DFT results

Task: estimate the PBEsol+DMFT result for trigonal CuGa2S4 in P-3m1, #164.
Answer: electronic heat capacity coefficient γ 6.629 mJ/(mol K²)

Measurements on Ti0.5Nb0.5 (alloy, Im-3m) find a Sommerfeld coefficient of 10.76 mJ/(mol K²) (low-temperature specific heat).
Q: What does r²SCAN give for TiNb in Pmma?
A: The energy above hull is 53 meV/atom, the cohesive energy is 5.51 eV/atom, the states at Fermi level is 1.42 per eV per atom, the unenhanced Sommerfeld coefficient is 6.68 mJ/(mol K²) and the density is 6.60 g/cm³.

Task: estimate the r²SCAN result for tetragonal Zr2NiGa8 in P4/mmm, #123.
Answer: energy above hull 34 meV/atom, cohesive energy 3.97 eV/atom, states at Fermi level 0.30 per eV per atom, unenhanced Sommerfeld coefficient 7.8 mJ/(mol K²) and density 7.34 g/cm³

Task: estimate the r²SCAN result for Ti6Sn2ON in C2/m.
Answer: energy above hull 57 meV/atom, cohesive energy 5.39 eV/atom, states at Fermi level 0.66 per eV per atom, unenhanced Sommerfeld coefficient 15.5 mJ/(mol K²), density 6.24 g/cm³ and formation energy with spin-orbit coupling -1.164 eV/atom

Q: What does PBEsol+DMFT give for cubic VNi7 in Fm-3m, #225 (+3% equibiaxial strain in (001))?
A: The electronic heat capacity coefficient γ is 51.960 mJ/(mol K²).

Q: What does r²SCAN give for Ca4GaSb in P4/mmm?
A: The energy above hull is 22 meV/atom, the cohesive energy is 3.01 eV/atom, the states at Fermi level is 0.13 per eV per atom, the unenhanced Sommerfeld coefficient is 1.86 mJ/(mol K²), the density is 2.89 g/cm³ and the formation energy with spin-orbit coupling is -0.724 eV/atom.

Q: What does r2SCAN+rVV10 give for tetragonal Ga2SiTe in I-42d, #122?
A: The vibrational entropy (50 K) is 18.0 J/(mol K), the vibrational entropy (100 K) is 50.0 J/(mol K), the vibrational entropy (200 K) is 100.0 J/(mol K), the vibrational entropy (298 K) is 135.2 J/(mol K), the vibrational entropy (600 K) is 201.6 J/(mol K) and the vibrational entropy (1000 K) is 252.0 J/(mol K).

Q: What does r²SCAN give for Na14Cd2O9 in P-3?
A: The vibrational entropy (50 K) is 38 J/(mol K), the vibrational entropy (100 K) is 162 J/(mol K), the vibrational entropy (200 K) is 432 J/(mol K), the vibrational entropy (298 K) is 638 J/(mol K), the vibrational entropy (600 K) is 1045 J/(mol K) and the vibrational entropy (1000 K) is 1358 J/(mol K).